Calculated properties

CuPN2 in I-42d, Mg on Cu's site, in equilibrium with the phases into which the crystal would decompose by r²SCAN with HSE06 band edges → defect formation energy E^f for a mid-gap Fermi level 2.45 eV
α-AgI3O8, oxygen self-interstitial (O_i), in equilibrium with the host's decomposition products by r²SCAN with HSE06 band edges → defect formation energy E^f for a mid-gap Fermi level 0.20 eV
4H-SiC, tellurium-on-carbon substitution (Te_C), 2a (0, 0, 0.19), allowed μ_i giving the lowest defect ΔH_f by r²SCAN with HSE06 band edges → defect formation energy E^f for a mid-gap Fermi level 6.51 eV
β-NaGaO2, sodium-on-gallium antisite (Na_Ga), at the defect's most favorable μ limit by r²SCAN with HSE06 band edges → defect formation energy E^f for a mid-gap Fermi level 2.55 eV